Calculated properties

crystal, symmetry, theory, result
BiO₂, P4₂/mnm, r2SCAN, Bi-6s N(E_F) per eV per Bi atom 0.27; Bi-6p N(E_F) per eV per Bi atom 0.053; O-2p N(E_F) per eV per O atom 0.33
Pd₄TiZr₅, P4/mmm, r2SCAN, Zr-4d N(E_F) per eV per Zr atom 1.07; Ti-3d N(E_F) per eV per Ti atom 1.04; Pd-4d N(E_F) per eV per Pd atom 0.22